Calculated properties

AuSeO3 (P-1) by r2SCAN+rVV10 (remark: without LO-TO splitting) → highest zone-center phonon 827 cm-1